DFT results

1. FeMnGe(010) surface [Pmmn, no. 59], film thickness 5.7 Å: mBEEF work function 4.5 eV
2. AuCoSr2N(001) surface [P4/mmm, no. 123], a half-occupied layer of CoAu termination above Sr2N: r²SCAN work function 3.6 eV
3. TiZrTe3(010) surface [P2_1/m, no. 11], film thickness 9.5 Å: LDA work function 4.6 eV
4. Rh3V2Mg(101) surface [P4/mmm, no. 123], film thickness 10.9 Å: HSE12 work function 4.1 eV
5. Al6Co(201) surface [Cmcm, no. 63], treated as non-magnetic: r²SCAN work function 4.2 eV
6. Al5Ru6Mo(011) surface [Immm, no. 71], Ru termination above Al, Ru, Al, Ru and Mo: r²SCAN work function 4.1 eV
7. FeAl [P4/mmm], (101) surface: r²SCAN work function 4.7 eV
8. Heusler AlZrPd2(211) surface: r²SCAN work function 3.9 eV
9. RhBi3O7(111) surface [C222_1, no. 20], O termination above O and Rh: r²SCAN work function 5.6 eV
10. Ni3La3Si7(011) surface [Amm2, no. 38], La termination above Si, Ni, Si, La, Si and Ni: r²SCAN work function 2.9 eV
11. full-Heusler AlMnNi2(100) surface, MnAl termination above 2 Ni: r²SCAN work function 4.2 eV
12. Ag3SrSb2(0001) surface [P-3m1, no. 164]: r²SCAN work function 4.7 eV
13. Zr2HfN(021) surface [Cmc2_1, no. 36], a half-occupied layer of Zr termination above Zr and Zr: r²SCAN work function 3.3 eV
14. Sn4Au2Pd(010) surface [C2/m, no. 12], film thickness 4.2 Å: HSE06 work function 4.7 eV
15. Ir4Ti4Zr5(101) surface [I4/m, no. 87], film thickness 11.9 Å: r²SCAN work function 3.6 eV
16. B2 RhTi(110) surface [Pm-3m, no. 221], RhTi termination above RhTi: r²SCAN work function 4.2 eV